Simulation summary

[r2SCAN meta-GGA] Bi1 Sr5 Zn2 (I4/mcm, no. 140): ρ × λ (worst axis) = 54.2 ×10⁻¹⁶ Ω m², transport spin polarization = -15 %
[r2SCAN meta-GGA] Ag1 Pd2 Se1 (Cmcm, no. 63): ρ × λ (worst axis) = 16.2 ×10⁻¹⁶ Ω m²
[r2SCAN meta-GGA] MgPd14Pt (P4/mmm): ρ × λ (worst axis) = 9.55 ×10⁻¹⁶ Ω m², transport spin polarization = 0.0 %
[r2SCAN meta-GGA] Mg17 Sr2 (R3̄m, no. 166): ρ × λ (worst axis) = 19.8 ×10⁻¹⁶ Ω m²
[r2SCAN meta-GGA] Al2 Ga1 Pt8 (Immm, no. 71): ρ × λ (worst axis) = 17.8 ×10⁻¹⁶ Ω m²
[r2SCAN meta-GGA] LaZr3N4 (P63/mmc): ρ × λ (worst axis) = 14.6 ×10⁻¹⁶ Ω m²
[r2SCAN meta-GGA] B2 Ir5 Sc2 Ti1 (P4/mbm, no. 127): ρ × λ (worst axis) = 289 ×10⁻¹⁶ Ω m²
[r2SCAN meta-GGA] Li1 Rh2 Si2 (P4/mbm, no. 127): ρ × λ (worst axis) = 21.1 ×10⁻¹⁶ Ω m²
[r2SCAN meta-GGA] Al1 Cu4 Zn4 (I4/mmm, no. 139): ρ × λ (worst axis) = 9.01 ×10⁻¹⁶ Ω m²
[r2SCAN meta-GGA] Al1 V2 W1 (P4/mmm, no. 123): ρ × λ (worst axis) = 14.6 ×10⁻¹⁶ Ω m²
[r2SCAN meta-GGA] Mg8 Sc1 Y2 (C2/m, no. 12): ρ × λ (worst axis) = 27.9 ×10⁻¹⁶ Ω m²
[r2SCAN meta-GGA] Ag5 Sb1 (Cmmm, no. 65): ρ × λ (worst axis) = 15.0 ×10⁻¹⁶ Ω m²
[r2SCAN meta-GGA] Ir1 P4 Rh3 Y2 (P4̄m2, no. 115): ρ × λ (worst axis) = 30.9 ×10⁻¹⁶ Ω m²
[r2SCAN meta-GGA] Sc3Ru3BP2 (P-62m): ρ × λ (worst axis) = 198 ×10⁻¹⁶ Ω m²
[r2SCAN meta-GGA] Al1 Sc2 Sn2 (Immm, no. 71): ρ × λ (worst axis) = 29.0 ×10⁻¹⁶ Ω m²
[r2SCAN meta-GGA] Al1 Ca2 In8 (P4/mmm, no. 123): ρ × λ (worst axis) = 14.0 ×10⁻¹⁶ Ω m²
[r2SCAN+rVV10] La3ScTe4 (Cmmm): ρ × λ (worst axis) = 16.3 ×10⁻¹⁶ Ω m²
[r2SCAN meta-GGA] Ca2 Ge2 Rh1 Ru1 (P4̄m2, no. 115): ρ × λ (worst axis) = 40.0 ×10⁻¹⁶ Ω m²
[r2SCAN meta-GGA] YbNiIn4 (Cmcm): ρ × λ (worst axis) = 24.8 ×10⁻¹⁶ Ω m²
[r2SCAN meta-GGA] Sn1 Ti3 (Pmmn, no. 59): ρ × λ (worst axis) = 49.2 ×10⁻¹⁶ Ω m²
[r2SCAN meta-GGA] Ag3 Ca2 Ga1 Ge4 (P4̄m2, no. 115): ρ × λ (worst axis) = 106 ×10⁻¹⁶ Ω m²
[r2SCAN meta-GGA] Co3 Ni1 Zr2 (R3̄m, no. 166): ρ × λ (worst axis) = 12.3 ×10⁻¹⁶ Ω m², transport spin polarization = 15 %
[r2SCAN+rVV10] InGaBi (I4mm): ρ × λ (worst axis) = 10.4 ×10⁻¹⁶ Ω m²
[r2SCAN meta-GGA] Y2 Zn3 (Fdd2, no. 43): ρ × λ (worst axis) = 26.1 ×10⁻¹⁶ Ω m², transport spin polarization = 9 %
[r2SCAN meta-GGA] Ga4 In1 Ir1 La1 (P4/mmm, no. 123): ρ × λ (worst axis) = 33.5 ×10⁻¹⁶ Ω m²
[r2SCAN meta-GGA] Ga16 Pt3 Y4 (P4/mmm, no. 123): ρ × λ (worst axis) = 58.8 ×10⁻¹⁶ Ω m²
[r2SCAN meta-GGA] As1 B2 Mn5 (I4/mcm, no. 140): ρ × λ (worst axis) = 17.7 ×10⁻¹⁶ Ω m², transport spin polarization = 3 %
[r2SCAN meta-GGA] Nb6CrGa2 (P-62m): ρ × λ (worst axis) = 25.8 ×10⁻¹⁶ Ω m²
[r2SCAN meta-GGA] In4 Mg2 Sr1 (I4/mmm, no. 139): ρ × λ (worst axis) = 14.9 ×10⁻¹⁶ Ω m²
[r2SCAN meta-GGA] Ga1 In2 Mg1 (P4/mmm, no. 123): ρ × λ (worst axis) = 8.93 ×10⁻¹⁶ Ω m²
[r2SCAN meta-GGA] Al7 Cu5 Sr1 (Imm2, no. 44): ρ × λ (worst axis) = 18.4 ×10⁻¹⁶ Ω m²
[r2SCAN meta-GGA] Ag3 Ga1 Zn12 (P4/mmm, no. 123): ρ × λ (worst axis) = 10.7 ×10⁻¹⁶ Ω m²